DFT results

r2SCAN+rVV10 run on monoclinic LiInI4 (space group P21/c, monoclinic) finished: stiffness coefficient c44 = 7.0 GPa, stiffness coefficient c55 = 8.4 GPa, stiffness coefficient c66 = 5.5 GPa, stiffness coefficient c15 = 3.0 GPa, stiffness coefficient c25 = -1.4 GPa, stiffness coefficient c35 = 0.5 GPa
HSE06 + SOC run on cubic Hg3Te2Br2 (space group I213, cubic), conduction-band electrons finished: thermoelectric power (TEP) at 300 K with doping of 1e+18 per cubic centimetre = -498 uV/K, thermoelectric power (TEP) at 300 K with doping of 1e+19 per cubic centimetre = -303 uV/K, thermoelectric power (TEP) at 300 K with doping of 1e+20 per cubic centimetre = -128 uV/K, thermoelectric power (TEP) at 300 K with doping of 1e+21 per cubic centimetre = -37 uV/K